{"formula": "BeMnTe2", "sg": "I-42d", "xc": "MACE-MPA-0 (machine-learned potential)", "remark": "not the ground state", "unit-cell volume [Å³]": 441.2, "number of formula units Z": 4}
{"formula": "CdMgV4O8", "sg": "F-43m", "xc": "SevenNet-l3i5 (machine-learned potential)", "unit cell volume [Å³]": 662.8, "number of formula units Z": 4}
{"formula": "PrPd4Ag5", "sg": "P4/mmm", "xc": "r²SCAN", "unit cell volume [Å³]": 350.2, "number of formula units Z": 2}
{"formula": "NaSeF5", "sg": "Pnma", "xc": "r²SCAN", "conventional cell volume (28 atoms) [Å³]": 408.5}